formula  symmetry  functional  interband ε_2 at 0.5 eV  interband ε_2 at 0.75 eV  interband ε_2 at 1 eV  interband ε_2 at 1.25 eV  interband ε_2 at 1.5 eV  interband ε_2 at 2 eV
Sr2Pt4Ga3Ge  P-4m2  r²SCAN  97  46  34  33  20  16